trigonal SbTe (P-3m1); MN15 (remark: doubtful); calculated largest E_g near the Fermi energy: 0.785 eV; calculated gap between the highest occupied and lowest unoccupied levels: 0.785 eV
monoclinic Pb5SnS6 (C2/m), neutral S antisite on the Pb site (site 1 of 3), supercell of 36 atoms; DD-RSH-CAM; calculated largest E_g near the Fermi energy: 0.762 eV; calculated gap between the highest occupied and lowest unoccupied levels: 0.762 eV
orthorhombic RbAlS2 (Ama2), S-site Te (5-fold site), 1/16 substitution; DFT-HSE06; calculated largest E_g near the Fermi energy: 3.776 eV; calculated gap between the highest occupied and lowest unoccupied levels: 3.776 eV
monoclinic SbSe2 (C2/m), Sb-site Bi, 1/12 substitution; r²SCAN+rVV10; calculated largest E_g near the Fermi energy: 0.914 eV; calculated gap between the highest occupied and lowest unoccupied levels: 0.914 eV
braggite (PdPt3S4), S-site P, 1/16 substitution; DFT-HSE06; calculated largest E_g near the Fermi energy: 0.867 eV; calculated gap between the highest occupied and lowest unoccupied levels: 0.000 eV; largest on-site spin moment: 0.146 μ_B
SnGe2SiSe8 (P2), Al substituting for Ge (site 2 of 2), 1 in 8; DFT-PBEsol (remark: doubtful: the moment doesn't fit the electron count, so bands are partly filled on this k-mesh); calculated largest E_g near the Fermi energy: 1.302 eV; calculated gap between the highest occupied and lowest unoccupied levels: 0.000 eV
cubic ordered Zr0.75Ti0.25O2 (P-43m); DFT-HSE06; calculated largest E_g near the Fermi energy: 5.168 eV; calculated gap between the highest occupied and lowest unoccupied levels: 5.168 eV
tetragonal calcium tungstate (I41/a), W-site Mn, Mn doping level: 25%; DFT-HSE06; calculated largest E_g near the Fermi energy: 2.257 eV; calculated gap between the highest occupied and lowest unoccupied levels: 2.257 eV; total spin magnetic moment of the cell: 1 μ_B; largest on-site spin moment: 0.877 μ_B
titanite-type CaGe2O5 (C2/c), Sr substituting for Ca, 1 in 4; DFT-HSE06; calculated largest E_g near the Fermi energy: 4.561 eV; calculated gap between the highest occupied and lowest unoccupied levels: 4.561 eV
KNa2YCl6 (R3); DFT-HSE06; calculated largest E_g near the Fermi energy: 6.810 eV; calculated gap between the highest occupied and lowest unoccupied levels: 6.810 eV
monoclinic ordered Mg1.75Cd0.25GeO4 (P2/m), two widely spaced dopants; PBE0+SOC; calculated largest E_g near the Fermi energy: 4.805 eV; calculated gap between the highest occupied and lowest unoccupied levels: 4.805 eV
MgMnVP2O8F2 (P-1); DFT-r2SCAN; calculated largest E_g near the Fermi energy: 0.859 eV; calculated gap between the highest occupied and lowest unoccupied levels: 0.000 eV
LaScGeO5 (C2/c), Y substituting for La, 1 in 4; DFT-HSE06; calculated largest E_g near the Fermi energy: 5.659 eV; calculated gap between the highest occupied and lowest unoccupied levels: 5.659 eV
rhombohedral ZrGe2N4 (R3m), Ge-site In (3-fold site), 1/8 substitution; SCAN0 (remark: doubtful: a hybrid seldom loses a moment, so this one has probably kept a false state from its start); calculated largest E_g near the Fermi energy: 2.731 eV; calculated gap between the highest occupied and lowest unoccupied levels: 0.000 eV; total spin magnetic moment of the cell: 0.000 μ_B; largest on-site spin moment: 0.000 μ_B
SiO2 (C2/m); DFT-PBEsol; calculated largest E_g near the Fermi energy: 5.592 eV; calculated gap between the highest occupied and lowest unoccupied levels: 5.592 eV; vs measured: SiO2 (phase not stated): band gap 9.0 eV (300 K)
rhombohedral ThFeH6 (R-3m), neutral Fe antisite on the Th site, supercell of 32 atoms; DFT-HSE06; calculated largest E_g near the Fermi energy: 2.300 eV; calculated gap between the highest occupied and lowest unoccupied levels: 2.300 eV; total spin magnetic moment of the cell: 4 μ_B; largest on-site spin moment: 3.508 μ_B
chalcopyrite magnesium silicon phosphide (I-42d), Mg-site Na, 1/16 substitution; DFT-PBEsol (remark: doubtful: the moment doesn't fit the electron count, so bands are partly filled on this k-mesh); calculated largest E_g near the Fermi energy: 1.053 eV; calculated gap between the highest occupied and lowest unoccupied levels: 0.000 eV; vs measured: undoped MgSiP2 (chalcopyrite, I-42d): band gap 2.03 eV (298 K, pseudodirect, E perpendicular to c, photoconductivity)
monoclinic Mg5P8 (C2/m); DFT-HSE06; calculated largest E_g near the Fermi energy: 1.173 eV; calculated gap between the highest occupied and lowest unoccupied levels: 1.173 eV
rhombohedral Te4O9 (R-3); PBE0; calculated largest E_g near the Fermi energy: 4.278 eV; calculated gap between the highest occupied and lowest unoccupied levels: 4.278 eV
tetragonal ScSi2TaO8 (I-4); M05-2X; calculated largest E_g near the Fermi energy: 8.625 eV; calculated gap between the highest occupied and lowest unoccupied levels: 8.625 eV
tetragonal ordered ZnSn0.5Si0.5P2 (I-4), Si-site Pb, 1/5 substitution; DFT-HSE06; calculated largest E_g near the Fermi energy: 1.972 eV; calculated gap between the highest occupied and lowest unoccupied levels: 1.972 eV
MgLa2O4 (Cmce), Ga substituting for Mg, 1 in 4; TASK; calculated largest E_g near the Fermi energy: 3.623 eV; calculated gap between the highest occupied and lowest unoccupied levels: 0.000 eV
monoclinic Ti3SiO8 (Cm), neutral Ti interstitial, supercell of 36 atoms; HSEsol; calculated largest E_g near the Fermi energy: 2.881 eV; calculated gap between the highest occupied and lowest unoccupied levels: 0.528 eV; total spin magnetic moment of the cell: 2 μ_B; largest on-site spin moment: 1.026 μ_B
rhombohedral Ge5Si (R32); DFT-HSE06; calculated largest E_g near the Fermi energy: 0.627 eV; calculated gap between the highest occupied and lowest unoccupied levels: 0.627 eV
K3NiO2 (P41212), neutral H interstitial, 24-atom cell; DFT-HSE06 (remark: doubtful); calculated largest E_g near the Fermi energy: 2.586 eV
trigonal ordered Mg0.5Cd0.25Zn0.25S (P3m1); DFT-HSE06; calculated largest E_g near the Fermi energy: 2.807 eV; calculated gap between the highest occupied and lowest unoccupied levels: 2.807 eV
orthorhombic ordered Ga0.4Al0.6P0.2As0.8 (Imm2); DFT-r2SCAN; calculated largest E_g near the Fermi energy: 1.710 eV; calculated gap between the highest occupied and lowest unoccupied levels: 1.710 eV
tetragonal BeAg2GeSe4 (I-4); PBEsol0; calculated largest E_g near the Fermi energy: 2.242 eV; calculated gap between the highest occupied and lowest unoccupied levels: 2.242 eV
rhombohedral SrLa2RuO6 (R-3), neutral Sr antisite on the La site, supercell of 30 atoms; GW (G₀W₀@r²SCAN) (remark: doubtful); calculated largest E_g near the Fermi energy: 1.919 eV; calculated gap between the highest occupied and lowest unoccupied levels: 1.341 eV
tetragonal In2GaN3 (P-4m2); DFT-HSE06; calculated largest E_g near the Fermi energy: 1.010 eV; calculated gap between the highest occupied and lowest unoccupied levels: 1.010 eV
HgZnSTe (I212121), neutral Hg vacancy, 32-atom cell; DFT-r2SCAN; calculated largest E_g near the Fermi energy: 0.971 eV; calculated gap between the highest occupied and lowest unoccupied levels: 0.971 eV
Ga3Al2BAs6 (P3m1), Ge substituting for Al (site 1 of 2), 1 in 6; PBEsol+D3; calculated largest E_g near the Fermi energy: 0.237 eV; calculated gap between the highest occupied and lowest unoccupied levels: 0.000 eV